DFT results

1. Bi2In2Cs in I4/mmm, no. 139: r2SCAN+rVV10 In 5s partial density of states at the Fermi level per eV per In atom 0.15, In 5p partial density of states at the Fermi level per eV per In atom 0.10, Bi 6s partial density of states at the Fermi level per eV per Bi atom 0.009, Bi 6p partial density of states at the Fermi level per eV per Bi atom 0.13
2. PtNiMg4La2 in Amm2, no. 38: r²SCAN La 5d partial density of states at the Fermi level per eV per La atom 1.00, La 4f partial density of states at the Fermi level per eV per La atom 0.11, Ni 3d partial density of states at the Fermi level per eV per Ni atom 0.36, Pt 5d partial density of states at the Fermi level per eV per Pt atom 0.13
3. Zn2Au2Rh in Cmmm, no. 65: r²SCAN Rh 4d partial density of states at the Fermi level per eV per Rh atom 0.30, Au 5d partial density of states at the Fermi level per eV per Au atom 0.055, Zn 3d partial density of states at the Fermi level per eV per Zn atom 0.009
4. Zn3Ni2Zr3 in P-62m, no. 189: r²SCAN Zr 4d partial density of states at the Fermi level per eV per Zr atom 1.21, Ni 3d partial density of states at the Fermi level per eV per Ni atom 0.43, Zn 3d partial density of states at the Fermi level per eV per Zn atom 0.017